{"formula": "As4Cd", "sg": "P4_12_12", "case": "(203)-oriented surface", "xc": "r²SCAN+rVV10", "remark": "may be polar", "surface energy [J/m2]": 0.7}